We ran PBEsol+DMFT on Ru9ScY2 in #166 and found that its Sommerfeld constant is 54.12 mJ/(mol K²).
We ran PBEsol+DMFT on Ni2Si3 in #194 and found that its Sommerfeld constant is 3.220 mJ/(mol K²).
We ran PBEsol+DMFT on CuSnOS in P4/nmm and found that its Sommerfeld constant is 5.412 mJ/(mol K²).
When La3O7Pd2 in #139 is calculated with PBEsol+DMFT, the Sommerfeld constant is 10.42 mJ/(mol K²).
When HfInNbZn in #99 is calculated with PBEsol+DMFT, the Sommerfeld constant is 5.552 mJ/(mol K²).
We ran PBEsol+DMFT on D019 Fe3Ge in P63/mmc (-2.4% biaxial strain in the (0001) plane) and found that its Sommerfeld constant is 80.72 mJ/(mol K²).
We ran PBEsol+DMFT on the (110) surface of ZrFeRhGa in F-43m (8.6 Å film) and found that its Sommerfeld constant is 22.652 mJ/(mol K²).
We ran PBEsol+DMFT on KRh2P2 in I4/mmm and found that its Sommerfeld constant is 3.565 mJ/(mol K²).
When AlInRh4Sc2 in #123 is calculated with PBEsol+DMFT, the Sommerfeld constant is 3.752 mJ/(mol K²).
We ran PBEsol+DMFT on CrMoN in #129 (at the lattice parameters of NbCrN) and found that its Sommerfeld constant is 5.391 mJ/(mol K²).
When C2Mo3 in #167 is calculated with PBEsol+DMFT, the Sommerfeld constant is 10.135 mJ/(mol K²).
When InPdPtSc in #216 ((111) in-plane biaxial strain of -3.6%) is calculated with PBEsol+DMFT, the Sommerfeld constant is 4.372 mJ/(mol K²).